First-principles data

CH6BF4N3 [R3m, No. 160], at 6 GPa | HSE06+D3 | electron band mass 1.84 mₑ
copper aluminum selenide CuAlSe2 [P42/m, No. 84] | HSE06 hybrid DFT (remark: doubtful: the result may have an error that comes from the set-up or the analysis) | electron band mass 1.30 mₑ
rubidium sodium iridium chloride Rb2NaIrCl6 [Fm-3m, No. 225] | DFT (PBEsol) | electron band mass 0.62 mₑ
C17H11N5O2 [P-1] | r2SCAN+rVV10 | electron band mass 5.60 mₑ
Mn5VO12 [C2/m] | r2SCAN+U+rVV10 | electron band mass 2.90 mₑ
Al3InP3Sb [Pmm2, No. 25] | r2SCAN meta-GGA | electron band mass 0.30 mₑ
sodium promethium samarium sulfide Na4Pm3SmS8 [R-3m, No. 166] | r2SCAN meta-GGA | electron band mass 0.58 mₑ
LuScB2O6 [R-3, No. 148] | r2SCAN meta-GGA | electron band mass 2.20 mₑ